First-principles data

r2SCAN meta-GGA run on Sc10Ge3Te3 (P-62m) finished: unit cell volume = 340.8 Å³, number of atoms in the cell = 16
HSE06+D3 run on Ne (Im-3m) (remark: doubtful: two programs disagree under rVV10) finished: unit cell volume (2 atoms) = 37.77 Å³
r2SCAN meta-GGA run on V2GaN (P63/mmc) finished: unit cell volume = 93.44 Å³, number of formula units Z = 2
r2SCAN+rVV10 run on PbMgCd4O2(OH)6F4 (Pm) finished: unit cell volume (Z = 1) = 258.0 Å³, volume per atom = 10.75 Å³